First-principles data

[r²SCAN] orthorhombic CdPH (space group Ama2): average QTAIM atomic volume of Cd = 22.1 Å^3, average QTAIM atomic volume of P = 23.9 Å^3, average QTAIM atomic volume of H = 9.5 Å^3
[r²SCAN] rhombohedral Ca₂Al₃Si (calcium aluminum silicide) (space group R3̄m): Al 3p orbital occupancy per atom = 2.5, occupied Al 3p band center relative to the Fermi level = -3.20 eV, Si 3p orbital occupancy per atom = 3.3, occupied Si 3p band center relative to the Fermi level = -2.94 eV
[r²SCAN+rVV10] CdI2-type rhodium ditelluride, nonmagnetic calculation: formation energy = -0.44 eV per atom
[r²SCAN+rVV10] β′-NbRu(101) with a C15 PrMg₂(110) overlayer: work of separation = 2.85 J m⁻², shortest interfacial contact distance = 2.64 Å, junction contact potential = -0.904 eV
[r²SCAN] La2C (space group Fd-3m): distance to the convex hull = 49 meV per atom, atomisation energy per atom = 5.33 eV per atom, ρ = 5.81 g/cm^3
[r²SCAN] monoclinic SiP2O7 (space group P21/c): electron effective mass along [010] = 0.51 m_0, effective electron mass at 5° to the ab-plane normal = 0.54 m_0, electron effective mass at 5° from the a axis = 0.56 m_0
[HSEsol] hexagonal Y₂AuZnSi₂ (yttrium gold zinc silicide) (space group P6̄m2): volume = 19.7 Å^3/atom
[r²SCAN] β-brass (CuZn): elastic constant C11 = 147 GPa, elastic constant C12 = 130 GPa, elastic constant C44 = 99.3 GPa [measured: C11 = 127.9 GPa (beta-brass, single crystal, 298 K, ultrasonic pulsing), C12 = 110 GPa (B2, single crystal, 298 K), C44 = 82.4 GPa (bcc, single crystal, ordered)]
[r²SCAN] cubic intermetallic YScRu₄ (space group F4̄3m): net magnetization = 0.10 μB per atom
[r²SCAN] tetragonal intermetallic V₂Ni₆Cu (space group P4₂/mnm): ρλ along the worst axis = 17.7 ×10⁻¹⁶ Ω m²
[HSE06] monoclinic violet tungsten oxide (space group P2/m): net magnetization = 0.01 μB per atom
[r²SCAN] orthorhombic CaCu₂O₃ (calcium copper oxide) (space group Pmmn): elastic constant C11 = 226 GPa, elastic constant C12 = 93.0 GPa, elastic constant C13 = 29.2 GPa, elastic constant C22 = 95.4 GPa, elastic constant C23 = 54.6 GPa, elastic constant C33 = 73.2 GPa
[r²SCAN] monoclinic NiOsTe₄ (nickel osmium telluride) (space group P2₁/c): formation energy = -0.13 eV per atom
[r²SCAN+rVV10 shifted to the HSE06 gap] tetragonal zinc indium telluride (space group P4̄2m): long-wavelength limit of the optical refractive index n∞ = 2.94, optical dielectric constant = 8.64, n at 589 nm = 3.46, optical anisotropy Δn in the long-wavelength limit = 0.064, birefringence (λ = 589 nm) = 0.196, direct absorption onset at α = 1 μm⁻¹ = 1.59 eV
[WC] ε-Fe2N-type divanadium carbide: density of states N(E) averaged over approximately EF ± 0.2 eV = 0.542 states/eV per atom
[r²SCAN+U] rhombohedral EuNi₂V₂O₈ (europium nickel vanadium oxide) (space group R3̄): Eu 5d orbital occupancy per atom = 0.7, centroid of the occupied Eu 5d PDOS (E_VBM = 0) = -5.59 eV, Eu 4f orbital occupancy per atom = 6.9, centroid of the occupied Eu 4f PDOS (E_VBM = 0) = -0.08 eV, Ni 3d orbital occupancy per atom = 8.2, centroid of the occupied Ni 3d PDOS (E_VBM = 0) = -5.30 eV
[r²SCAN+rVV10] MgCd2ZnTe4 (space group I-4): distance to the convex hull = 8 meV per atom, atomisation energy per atom = 2.66 eV per atom, ρ = 5.26 g/cm^3, formation energy with SOC = -0.633 eV per atom
[r²SCAN with HSE06 band edges] alpha-magnesium pyrovanadate, cobalt dopant on a magnesium site, Wyckoff site 4e at 0.15, 0.12, 0.46, growth conditions giving the lowest defect formation energy: defect formation energy at mid-gap = -0.02 eV
[r²SCAN] rhombohedral intermetallic BaNi₆Ga₁₂ (space group R3̄m): Vzz(Ba) = 3.05 ×10²¹ V/m², asymmetry parameter η of the Ba EFG tensor = 0.00, magnitude of the Ba quadrupole coupling constant = 17.4 MHz, frequency of the uppermost Ba NQR line = 8.69 MHz, Vzz(Ni) = -1.08 ×10²¹ V/m², asymmetry parameter η of the Ni EFG tensor = 0.72
[PET-OMat-S (machine-learned potential)] Sc4Ru (space group I4/m): formation energy = -0.27 eV per atom
[r²SCAN+rVV10] triclinic CuS₃I (space group P1): in-plane electron mass = 0.69 m_0, conduction-band density-of-states effective mass = 1.6 m_0, Nc at room temperature = 5e+19 per cm³, splitting between the lowest and second-lowest conduction bands = 0.72 eV, hole effective mass = 1.3 m_0, mh* (∥ layers) = 1.2 m_0
[HSE06] trigonal NaCeMgCl₆ (sodium cerium magnesium chloride) (space group P3̄1c): largest unsigned sphere-projected magnetic moment among cerium sites = 0.98 μB
[r²SCAN] cubic ErPdSb (erbium palladium antimonide) (space group F4̄3m): net magnetization = 0.98 μB per atom
[r²SCAN] Co₉₀Hf₁₀ glass (at.%) (remark: a learned potential made the glass; some cells are partly ordered): harmonic vibrational heat capacity per unit mass at 500 K = 0.342 J/g·K, harmonic vibrational heat capacity per unit mass at 600 K = 0.345 J/g·K